When Cu₃Hf₂Ta₂ (space group P6/mmm, #191) is calculated with r²SCAN, the net magnetization is 0.00 μ_B/atom.
When HfTaRe2 (space group Fm-3m) is calculated with r²SCAN, the net magnetization is 0.00 μ_B/atom.
When ScTeCl (space group Pmmn) is calculated with vdW-DF3-opt2, the net magnetization is 0.00 μ_B/atom.
We ran r²SCAN+rVV10 on CuZrTaSe5 (space group Cmc21) and found that its net magnetization is 0.00 μ_B/atom.
We ran r²SCAN on BCoO₃ (space group C2/c, #15) and found that its net magnetization is 0.00 μ_B/atom.
When Cl₄GeMn (space group Fdd2, #43) is calculated with r²SCAN+U, the net magnetization is 0.00 μ_B/atom.
When HSeY (space group P6̄m2, #187) is calculated with r²SCAN+rVV10, the net magnetization is 0.00 μ_B/atom.
We ran r²SCAN on AlB₄Sr (space group P6/mmm, #191) and found that its net magnetization is 0.00 μ_B/atom.
When I₂O₂TaTl (space group P4/mmm, #123) is calculated with r²SCAN+rVV10, the net magnetization is 0.00 μ_B/atom.
When LuNOZn (space group P4/nmm, #129) is calculated with HSE, the net magnetization is 0.00 μ_B/atom.
We ran HSE06+D3 on ThBe2C2 (space group P-3m1) and found that its net magnetization is 0.00 μ_B/atom.
We ran r²SCAN on Sr4Cu3IrO12 (space group Im-3m) and found that its net magnetization is 0.00 μ_B/atom.